| crystal | space group | functional | stiffness coefficient c$_{45}$ [GPa] | stiffness coefficient c$_{46}$ [GPa] | stiffness coefficient c$_{56}$ [GPa] |
|---|---|---|---|---|---|
| V$_{5}$W$_{3}$O$_{20}$ | #2 | r²SCAN+U | -0.1 | -0.6 | 0.0 |